Simulation summary

- HfTe (P4/nmm): optB86b-vdW unit cell volume 96.96 Å³, number of atoms in the cell 4
- calcium titanate (#221): PBE+SOC unit cell volume (Z = 1) 58.72 Å³
- Li2CdZnAs2 (R3m): rVV10 unit-cell volume (hexagonal axes) 358.3 Å³, number of formula units Z 3
- Mg3Au2Sn (P4/mmm): r²SCAN unit cell volume 117.2 Å³, number of atoms in the cell 6, volume per atom 19.53 Å³